Formula; Symmetry; System; Method; Remark; Result
Ba4Ge3S9Cl2; P63; (10-10) surface plane, terminated by S (out of BaS), with a half layer of Cl, Ba (out of BaS) and S beneath, from the bulk band edges; HSE06; -; E_vac − E_CBM 3.5 eV
LiNdGeO4; Pbcn; -; r2SCAN; -; "absolute value of the nuclear quadrupole coupling constant of germanium 30.2 MHz; highest NQR transition frequency for Ge 5.03 MHz"
Ni3Sn4 on BAs(001); -; -; r2SCAN with HSE06 band edges; this method failed its lab check; electron Schottky barrier 1.37 eV
NaSr2BiO; P4/mmm; -; r2SCAN+rVV10; -; "EFG V_zz (Na) -2.21 ×10²¹ V/m²; asymmetry parameter η of the Na EFG tensor 0.00; absolute value of the nuclear quadrupole coupling constant of sodium 5.55 MHz; highest NQR transition frequency for Na 2.78 MHz; EFG V_zz (Sr) -10.4 ×10²¹ V/m²; asymmetry parameter η of the Sr EFG tensor 0.14"